Within MACE-MPA-0+D3(BJ) (machine-learned potential), In2SnTeO8 (Cmmm) is found to have a lowest optical phonon at the zone centre (negative if imaginary) of 82.56 cm⁻¹.
monoclinic UTl2GeSe4 (P2/m, No. 10) was studied in r²SCAN+rVV10, where its hole mass (along b) equals 0.53 m_e.